Crystal, Method, Remark, Result
F-43m BN(110) on P-3m1 SrMg2N2(0001), r2SCAN+rVV10 with HSE06 band edges, -, valence band step from SrMg2N2 to BN -1.86 eV; conduction band step from SrMg2N2 to BN 0.987 eV
"F-43m AlSb(110) on I-42d CuAlTe2(110), fit 2", r2SCAN+rVV10, this method missed its lab check, valence band step from CuAlTe2 to AlSb 0.10 eV; conduction band step from CuAlTe2 to AlSb -0.21 eV
CaCd2As2(0001)/PrNbO4(010) heterostructure, r2SCAN+rVV10 with HSE06 band edges, 4f levels left out, valence band step from PrNbO4 to CaCd2As2 4.28 eV; conduction band step from PrNbO4 to CaCd2As2 -0.05 eV
Pmn21 Ag3AsS4(010) on I41/a CaZnF4(112), r2SCAN+rVV10 with HSE06 band edges, -, valence band step from CaZnF4 to Ag3AsS4 3.95 eV; conduction band step from CaZnF4 to Ag3AsS4 -2.28 eV
BaMg2As2(0001)/ZnO(11-20) heterostructure, r2SCAN+rVV10 with HSE06 band edges, -, valence band step from ZnO to BaMg2As2 1.73 eV; conduction band step from ZnO to BaMg2As2 0.78 eV
BaSe(100)/BaAgSb(10-10) heterostructure, r2SCAN+rVV10 with HSE06 band edges, -, valence band step from BaAgSb to BaSe -2.04 eV; conduction band step from BaAgSb to BaSe 0.271 eV
Cu2O(111)/6H SiC(0001)B heterostructure, r2SCAN+rVV10 with HSE06 band edges, -, valence band step from SiC to Cu2O 0.171 eV; conduction band step from SiC to Cu2O -0.791 eV
"CuInTe2(103)/AgGaTe2(103) heterostructure, lattice match 2", r2SCAN+rVV10 with HSE06 band edges, not checked against measurements, valence band step from AgGaTe2 to CuInTe2 0.17 eV; conduction band step from AgGaTe2 to CuInTe2 -0.06 eV
P63/mmc K3P(0001) on Pnnm OsAs2(001), r2SCAN+rVV10 with HSE06 band edges, -, valence band step from OsAs2 to K3P 0.20 eV; conduction band step from OsAs2 to K3P -0.18 eV
Cu3TaSe4(110)/LiO(11-20) heterostructure, r2SCAN+rVV10 with HSE06 band edges, -, valence band step from LiO to Cu3TaSe4 1.44 eV; conduction band step from LiO to Cu3TaSe4 -0.525 eV
BiNbO4(010)/Al6Ge5(10-11) heterostructure, r2SCAN+rVV10 with HSE06 band edges, -, valence band step from Al6Ge5 to BiNbO4 -2.93 eV
AuI(001)/YN(100) heterostructure, r2SCAN+rVV10 with HSE06 band edges, -, valence band step from YN to AuI -0.581 eV; conduction band step from YN to AuI 0.457 eV
Si2N2O(010)/TeO2(101) heterostructure, r2SCAN+rVV10 with HSE06 band edges, -, valence band step from TeO2 to Si2N2O -0.81 eV; conduction band step from TeO2 to Si2N2O 1.72 eV
AlF3(10-14)/Ga2AsP(100) [zincblende (110)] heterostructure, r2SCAN+rVV10 with HSE06 band edges, -, valence band step from Ga2AsP to AlF3 -7.16 eV; conduction band step from Ga2AsP to AlF3 1.83 eV
Pmc21 InGaN2(010) [wurtzite (10-10)] on Pmc21 AlGaN2(100) [wurtzite (11-20)], r2SCAN+rVV10 with HSE06 band edges, -, valence band step from AlGaN2 to InGaN2 0.433 eV; conduction band step from AlGaN2 to InGaN2 -2.36 eV
Ba2In2O5(100)/orthorhombic perovskite BaTiO3(010) heterostructure, r2SCAN+rVV10 with HSE06 band edges, -, valence band step from BaTiO3 to Ba2In2O5 1.68 eV; conduction band step from BaTiO3 to Ba2In2O5 0.347 eV
K3P(0001)/SrIn2O4(100) heterostructure, r2SCAN+rVV10 with HSE06 band edges, -, valence band step from SrIn2O4 to K3P 2.14 eV; conduction band step from SrIn2O4 to K3P -0.47 eV
AlP(100)/TaVO5(100) heterostructure, r2SCAN+rVV10 with HSE06 band edges, -, valence band step from TaVO5 to AlP 2.28 eV; conduction band step from TaVO5 to AlP 1.05 eV
"F-43m ZnS(100) on I-42d ZnGeP2(100), fit 2", r2SCAN+rVV10 with HSE06 band edges, not checked against measurements, valence band step from ZnGeP2 to ZnS -0.80 eV; conduction band step from ZnGeP2 to ZnS 0.74 eV
SiGe(110)/GaAs(110) heterostructure, r2SCAN+rVV10 with HSE06 band edges, -, valence band step from GaAs to SiGe 0.217 eV; conduction band step from GaAs to SiGe -0.0811 eV
"YOF(01-12)/trigonal Pr2O3(0001) heterostructure, lattice match 2", r2SCAN+rVV10 with HSE06 band edges, 4f levels left out, valence band step from Pr2O3 to YOF 0.0316 eV; conduction band step from Pr2O3 to YOF 1.50 eV
CuPN2(110)/Ba2TiO4(001) heterostructure, r2SCAN+rVV10 with HSE06 band edges, -, valence band step from Ba2TiO4 to CuPN2 2.46 eV; conduction band step from Ba2TiO4 to CuPN2 -0.0115 eV
HgI2(001)/CsH(100) heterostructure, r2SCAN+rVV10 with HSE06 band edges, -, valence band step from CsH to HgI2 -0.241 eV; conduction band step from CsH to HgI2 -1.69 eV
tetragonal BaTiO3(110)/ferroelectric orthorhombic HfO2(110) heterostructure, r2SCAN+rVV10 with HSE06 band edges, -, valence band step from HfO2 to BaTiO3 0.21 eV; conduction band step from HfO2 to BaTiO3 -2.55 eV
ZnSiAs2(110)/MgAs4(100) heterostructure, r2SCAN+rVV10 with HSE06 band edges, -, valence band step from MgAs4 to ZnSiAs2 -0.291 eV; conduction band step from MgAs4 to ZnSiAs2 0.000303 eV
Ca2AsI(0001)/WS2(0001) heterostructure, r2SCAN+rVV10 with HSE06 band edges, -, valence band step from WS2 to Ca2AsI 0.415 eV; conduction band step from WS2 to Ca2AsI 1.01 eV
"I-42d ZnSnP2(101) on I-42d CuInSe2(101), fit 2", r2SCAN+rVV10, this method missed its lab check, valence band step from CuInSe2 to ZnSnP2 -0.01 eV; conduction band step from CuInSe2 to ZnSnP2 1.27 eV
SrCl2(110)/In2Se3(10-10) heterostructure, r2SCAN+rVV10 with HSE06 band edges, -, valence band step from In2Se3 to SrCl2 -1.85 eV; conduction band step from In2Se3 to SrCl2 2.93 eV
tetragonal PbTiO3(210)/MgSiAs2(001) heterostructure, r2SCAN+rVV10 with HSE06 band edges, -, valence band step from MgSiAs2 to PbTiO3 -0.901 eV; conduction band step from MgSiAs2 to PbTiO3 0.200 eV
P3221 SiO2(01-11) on P43212 ZnP2(001), r2SCAN+rVV10 with HSE06 band edges, -, valence band step from ZnP2 to SiO2 -3.14 eV; conduction band step from ZnP2 to SiO2 2.60 eV
ZnSnAs2(100)/MgGeAs2(001) heterostructure, r2SCAN+rVV10, not checked against measurements, valence band step from MgGeAs2 to ZnSnAs2 0.31 eV; conduction band step from MgGeAs2 to ZnSnAs2 -0.63 eV
BeF2(10-10)/P2O5(100) heterostructure, r2SCAN+rVV10 with HSE06 band edges, -, valence band step from P2O5 to BeF2 -1.48 eV; conduction band step from P2O5 to BeF2 1.98 eV